Calculated properties

r2SCAN predicts that Mn2SiO6 [#136] has a magnetic moment of 0.00 μB/formula unit.
HSEsol predicts that intermetallic Pt4Ni5 [#139] (remark: doubtful: the cells may be in different spin or electronic states, so their differences needn't come from the stated change) has a magnetic moment of 6.34 μB/formula unit.
r2SCAN gives Sr6ZnH12Br2 [#147] a magnetic moment of 0.00 μB/formula unit.
r2SCAN+rVV10 predicts that intermetallic CaCuSn3 [#107] has a magnetic moment of 0.00 μB/formula unit.